According to r²SCAN, Al2CO in Pna2_1 (300 K) has a lattice thermal conductivity κ_L in the a direction of 27 W/(m·K), a lattice thermal conductivity along the b axis of 34 W/(m·K) and a LTC along the c-axis of 35 W/(m·K). According to PBEsol+U, Y2Mn2O7 in Fd-3m has a frequency of the most intense IR-active phonon of 453 1/cm, an IR intensity of the most intense mode of 6431 km/mol, a sum of IR intensities of 11701 km/mol and a maximum polar LO phonon wavenumber of 665 1/cm. According to r²SCAN, Sr2PdCu3As4 in P-4m2 has a theoretical bandgap energy of 0.00 eV. According to HSE, MgLi2SiS4 in I-42m has a theoretical min. direct gap of 4.568 eV and a median energy of optical transitions of 8.615 eV. At the r2SCAN+rVV10 level, Cs2Li2PaS4 in C2/m shows an absolute value of the spin moment μ_S at the Pa site (SOC included) of 0.85 Bohr magnetons. According to r2SCAN with HSE06 band edges, Bi on V's site in tetragonal scheelite BiVO4 in I41/a (remark: further charges may be stable) has a (0/-2) transition level above the valence band of 1.62 eV and a (0/-2) transition level below the conduction band of 1.67 eV. At the r2SCAN+rVV10 level, RbK2BiSe3 in P213 shows a minimum Bi–Se interatomic distance of 2.67 Å, a minimum K–Se interatomic distance of 3.28 Å and a minimum Rb–Se interatomic distance of 3.49 Å. According to r²SCAN, Ba2PbF6 in Immm (+1.6% (010) biaxial strain) has a theoretical min. direct gap of 5.685 eV. At the GW (G0W0 from r2SCAN) level, Dy3GaO6 in Cmc2_1 (remark: 4f levels left out) shows a theoretical bandgap energy of 5.94 eV. According to HSE, LiFeMoO4Cl in P2_1/m has a theoretical bandgap energy of 2.94 eV. According to r²SCAN, CrB2O6 in Ibam (remark: has imaginary modes) has an ε(0) of 15.0. According to r²SCAN, ScMoB3 in Cmcm has a mean atomic volume of 9.9 Å³/atom.